DFT results

DFT (r2SCAN) predicts that SrMg3Ga2 [Immm] has an energy above hull of 61 meV/atom, a cohesive energy of 2.37 eV/atom, a states at Fermi level of 0.31 per eV per atom, an unenhanced Sommerfeld coefficient of 4.44 mJ/(mol K²) and a density of 3.45 g/cm³. DFT (r2SCAN) predicts that C2SSbZr4 [P-6m2, no. 187] has an energy above hull of 9 meV/atom, a cohesive energy of 6.66 eV/atom, a states at Fermi level of 0.35 per eV per atom, an unenhanced Sommerfeld coefficient of 6.64 mJ/(mol K²), a density of 6.72 g/cm³ and a formation energy with spin-orbit coupling of -1.227 eV/atom. DFT (r2SCAN) predicts that GaLa3Ni2 [P2_1/c, no. 14] has an energy above hull of 45 meV/atom, a cohesive energy of 4.36 eV/atom, a states at Fermi level of 0.95 per eV per atom, an unenhanced Sommerfeld coefficient of 13.38 mJ/(mol K²) and a density of 6.70 g/cm³. DFT (r2SCAN) predicts that ordered CaMg0.5Zn1.5Au2 [P-4m2, no. 115] has an energy above hull of 45 meV/atom, a cohesive energy of 2.95 eV/atom, a states at Fermi level of 0.37 per eV per atom, an unenhanced Sommerfeld coefficient of 4.35 mJ/(mol K²), a density of 8.80 g/cm³ and a formation energy with spin-orbit coupling of -0.567 eV/atom. DFT (r2SCAN) gives Pt9Sc2Ta [P4/mmm, no. 123] an energy above hull of 0.0 meV/atom, a cohesive energy of 6.62 eV/atom, a states at Fermi level of 0.32 per eV per atom, an unenhanced Sommerfeld coefficient of 9.0 mJ/(mol K²), a density of 17.84 g/cm³ and a formation energy with spin-orbit coupling of -0.996 eV/atom. DFT (r2SCAN) gives C4W9 [R32, no. 155] an energy above hull of 119 meV/atom, a cohesive energy of 7.85 eV/atom, a states at Fermi level of 0.39 per eV per atom, an unenhanced Sommerfeld coefficient of 11.8 mJ/(mol K²), a density of 17.06 g/cm³ and a formation energy with spin-orbit coupling of 0.031 eV/atom. DFT (r2SCAN) predicts that Au4GaZn2 [Cmcm, no. 63] has an energy above hull of 64 meV/atom, a cohesive energy of 2.92 eV/atom, a states at Fermi level of 0.27 per eV per atom, an unenhanced Sommerfeld coefficient of 4.55 mJ/(mol K²), a density of 13.98 g/cm³ and a formation energy with spin-orbit coupling of -0.143 eV/atom. DFT (r2SCAN) predicts that Au2GaMg [P6_3/mmc, no. 194] has an energy above hull of 0.0 meV/atom, a cohesive energy of 3.29 eV/atom, a states at Fermi level of 0.21 per eV per atom, an unenhanced Sommerfeld coefficient of 2.00 mJ/(mol K²), a density of 11.2 g/cm³ and a formation energy with spin-orbit coupling of -0.458 eV/atom. DFT (r2SCAN) gives Ga2Ti3Zn4 [C2/m, no. 12] an energy above hull of 34 meV/atom, a cohesive energy of 3.19 eV/atom, a states at Fermi level of 0.47 per eV per atom, an unenhanced Sommerfeld coefficient of 9.99 mJ/(mol K²) and a density of 6.70 g/cm³. DFT (r2SCAN) gives GeN2SbTi4 [P-6m2, no. 187] an energy above hull of 114 meV/atom, a cohesive energy of 5.53 eV/atom, a states at Fermi level of 0.81 per eV per atom, an unenhanced Sommerfeld coefficient of 15.20 mJ/(mol K²), a density of 6.27 g/cm³ and a formation energy with spin-orbit coupling of -1.190 eV/atom. DFT (r2SCAN) gives Nb4W3Rh [Pmmm] an energy above hull of 58 meV/atom, a cohesive energy of 7.01 eV/atom, a states at Fermi level of 0.63 per eV per atom, an unenhanced Sommerfeld coefficient of 11.92 mJ/(mol K²), a density of 12.8 g/cm³ and a formation energy with spin-orbit coupling of -0.120 eV/atom. DFT (r2SCAN) gives PtRb6Sn [Amm2, no. 38] an energy above hull of 47 meV/atom, a cohesive energy of 1.81 eV/atom, a states at Fermi level of 0.58 per eV per atom, an unenhanced Sommerfeld coefficient of 11.04 mJ/(mol K²), a density of 2.56 g/cm³ and a formation energy with spin-orbit coupling of -0.120 eV/atom. r²SCAN+rVV10 gives Co3NiSe8 [C2/m, no. 12] an energy above hull of 33 meV/atom, a cohesive energy of 3.78 eV/atom, a states at Fermi level of 0.53 per eV per atom, an unenhanced Sommerfeld coefficient of 15.0 mJ/(mol K²) and a density of 6.73 g/cm³. DFT (r2SCAN) gives Ca6Ge2Pd [P-62m, no. 189] an energy above hull of 104 meV/atom, a cohesive energy of 3.27 eV/atom, a states at Fermi level of 0.78 per eV per atom, an unenhanced Sommerfeld coefficient of 16.56 mJ/(mol K²) and a density of 3.28 g/cm³. DFT (r2SCAN) predicts that AsPdTm [Pnma, no. 62] has an energy above hull of 8 meV/atom, a states at Fermi level of 0.015 per eV per atom, an unenhanced Sommerfeld coefficient of 0.09 mJ/(mol K²) and a density of 10.46 g/cm³. r²SCAN+rVV10 predicts that LaPdBi2 [I4/mmm] has an energy above hull of 12 meV/atom, a cohesive energy of 4.25 eV/atom, a states at Fermi level of 0.58 per eV per atom, an unenhanced Sommerfeld coefficient of 5.44 mJ/(mol K²), a density of 10.2 g/cm³ and a formation energy with spin-orbit coupling of -0.801 eV/atom. DFT (r2SCAN) gives Nb6O21Sr7 [R-3, no. 148] an energy above hull of 0.0 meV/atom, a cohesive energy of 6.44 eV/atom, a states at Fermi level of 0.12 per eV per atom, an unenhanced Sommerfeld coefficient of 9.5 mJ/(mol K²) and a density of 5.54 g/cm³. DFT (r2SCAN) gives Fe2P4Sr [I4/mmm, no. 139] an energy above hull of 98 meV/atom, a cohesive energy of 4.10 eV/atom, a states at Fermi level of 0.43 per eV per atom, an unenhanced Sommerfeld coefficient of 7.07 mJ/(mol K²) and a density of 4.61 g/cm³. DFT (r2SCAN) gives S2SeY4 [R-3m, no. 166] an energy above hull of 0.0 meV/atom, a cohesive energy of 5.44 eV/atom, a states at Fermi level of 0.41 per eV per atom, an unenhanced Sommerfeld coefficient of 6.72 mJ/(mol K²) and a density of 4.89 g/cm³. DFT (r2SCAN) predicts that Sc4Ni2PtZn [R-3m] has an energy above hull of 36 meV/atom, a cohesive energy of 4.74 eV/atom, a states at Fermi level of 0.59 per eV per atom, an unenhanced Sommerfeld coefficient of 11.12 mJ/(mol K²), a density of 6.88 g/cm³ and a formation energy with spin-orbit coupling of -0.662 eV/atom. DFT (r2SCAN) gives tetragonal tin monophosphide (SnP) an energy above hull of 41 meV/atom, a cohesive energy of 3.33 eV/atom, a states at Fermi level of 0.24 per eV per atom, an unenhanced Sommerfeld coefficient of 1.14 mJ/(mol K²), a density of 5.55 g/cm³ and a formation energy with spin-orbit coupling of -0.006 eV/atom. As measured, SnP (I4mm) has a density of 5.68 g/cm³ (GeP type, tetragonal, high-pressure phase quenched to ambient, powder X-ray diffraction). DFT (r2SCAN) gives Mn2NiTe4 [C2/m, no. 12] an energy above hull of 85 meV/atom, a cohesive energy of 3.24 eV/atom, a states at Fermi level of 0.35 per eV per atom, an unenhanced Sommerfeld coefficient of 5.74 mJ/(mol K²), a density of 6.79 g/cm³ and a formation energy with spin-orbit coupling of -0.356 eV/atom. r²SCAN+rVV10 gives Hf3S2Te4 [P3m1, no. 156] an energy above hull of 23 meV/atom, a cohesive energy of 5.26 eV/atom, a states at Fermi level of 0.11 per eV per atom, an unenhanced Sommerfeld coefficient of 2.43 mJ/(mol K²), a density of 7.34 g/cm³ and a formation energy with spin-orbit coupling of -1.229 eV/atom. DFT (r2SCAN) predicts that MoNi4Pt3 [I4/mmm, no. 139] has an energy above hull of 84 meV/atom, a cohesive energy of 5.27 eV/atom, a states at Fermi level of 0.93 per eV per atom, an unenhanced Sommerfeld coefficient of 17.44 mJ/(mol K²), a density of 14.72 g/cm³ and a formation energy with spin-orbit coupling of -0.102 eV/atom. DFT (r2SCAN) gives AlBa5 [P4/mmm, no. 123] an energy above hull of 28 meV/atom, a cohesive energy of 2.36 eV/atom, a states at Fermi level of 0.48 per eV per atom, an unenhanced Sommerfeld coefficient of 6.78 mJ/(mol K²) and a density of 3.50 g/cm³. DFT (r2SCAN) predicts that CaSr8 [I4/mmm, no. 139] has an energy above hull of 10 meV/atom, a cohesive energy of 1.82 eV/atom, a states at Fermi level of 0.74 per eV per atom, an unenhanced Sommerfeld coefficient of 15.57 mJ/(mol K²) and a density of 2.47 g/cm³. DFT (r2SCAN) gives Hf2CuGa3 [R-3m] an energy above hull of 40 meV/atom, a cohesive energy of 4.64 eV/atom, a states at Fermi level of 0.51 per eV per atom, an unenhanced Sommerfeld coefficient of 7.26 mJ/(mol K²), a density of 10.9 g/cm³ and a formation energy with spin-orbit coupling of -0.449 eV/atom. DFT (r2SCAN) predicts that AgGaY2 [Amm2, no. 38] has an energy above hull of 48 meV/atom, a cohesive energy of 3.98 eV/atom, a states at Fermi level of 0.67 per eV per atom, an unenhanced Sommerfeld coefficient of 6.28 mJ/(mol K²) and a density of 6.10 g/cm³. DFT (r2SCAN) predicts that Cr5MoV6 [Cmmm, no. 65] has an energy above hull of 56 meV/atom, a cohesive energy of 4.24 eV/atom, a states at Fermi level of 1.04 per eV per atom, an unenhanced Sommerfeld coefficient of 29.4 mJ/(mol K²) and a density of 7.03 g/cm³. DFT (r2SCAN) predicts that Ag2F6K3 [I4/mmm, no. 139] has an energy above hull of 37 meV/atom, a cohesive energy of 3.41 eV/atom, a states at Fermi level of 0.18 per eV per atom, an unenhanced Sommerfeld coefficient of 4.7 mJ/(mol K²) and a density of 3.84 g/cm³. r²SCAN+rVV10 predicts that SbP [C2/m] has an energy above hull of 73 meV/atom, a cohesive energy of 3.10 eV/atom, a states at Fermi level of 0.16 per eV per atom, an unenhanced Sommerfeld coefficient of 0.76 mJ/(mol K²), a density of 4.93 g/cm³ and a formation energy with spin-orbit coupling of 0.075 eV/atom. r²SCAN+U predicts that InNiO3 [R3c, no. 161] has an energy above hull of 83 meV/atom, a states at Fermi level of 0.14 per eV per atom, an unenhanced Sommerfeld coefficient of 1.70 mJ/(mol K²) and a density of 6.92 g/cm³.